- CsPd4Si4 (I4/m): r2SCAN+rVV10 volume of the conventional unit cell (Z = 2) 332.5 Å³
- Nb2WVC4 (P3m1, no. 156): LDA volume of the conventional unit cell (Z = 1) 82.94 Å³, volume per atom 10.37 Å³
- RbTiVBr6 (C2/c, no. 15): r2SCAN+U+rVV10 volume of the conventional unit cell 1197 Å³, number of atoms in the cell 36, volume per atom 33.25 Å³
- In2S5 (C2/m, no. 12): r2SCAN+rVV10 volume of the conventional unit cell 330.0 Å³, number of formula units Z 2
- La15TcO15Se4S8F (Pm): r²SCAN volume of the conventional unit cell (44 atoms) 895.8 Å³
- MgCd2ZnSe4 (Amm2, no. 38): PET-OMat-S (machine-learned potential) volume of the conventional unit cell 439.9 Å³, number of atoms in the cell 16, volume per atom 27.49 Å³
- Zr2NiGa3 (Cm, no. 8): r²SCAN volume of the conventional unit cell (Z = 2) 198.8 Å³
- Ti4C2AsP (P-6m2, no. 187): r²SCAN volume of the conventional unit cell (8 atoms) 103.5 Å³, volume per atom 12.93 Å³
- TiRu3 (Pm-3m, no. 221): PET-OMat-S (machine-learned potential) volume of the conventional unit cell (4 atoms) 57.08 Å³
- Hf2TiMnAl3 (P6mm, no. 183): mBEEF (remark: doubtful) volume of the conventional unit cell (Z = 1) 119.4 Å³
- Be2Al2CSe3 (P-4m2, no. 115): r²SCAN volume of the conventional unit cell 134.1 Å³, number of atoms in the cell 8
- CaMg6In2 (P4/mmm): PET-OMat-S (machine-learned potential) volume of the conventional unit cell 227.8 Å³, number of formula units Z 1, volume per atom 25.31 Å³